Simulation summary

| Crystal | Symmetry | Theory | Result |
|---|---|---|---|
| W2O3Cl4 | C2/m | r2SCAN+rVV10 | unit-cell volume 358.7 Å³; number of atoms in the cell 18 |
| Al5Mo7N14 | No. 20 | r²SCAN | unit-cell volume 996.3 Å³; number of atoms in the cell 104 |
| AgAlSeS | No. 9 | r²SCAN | unit-cell volume 365.3 Å³; number of atoms in the cell 16; volume per atom 22.83 Å³ |
| Tl2Au4SbBi | No. 69 | PET-MAD-S 1.6 (machine-learned potential) | unit-cell volume (32 atoms) 801.9 Å³ |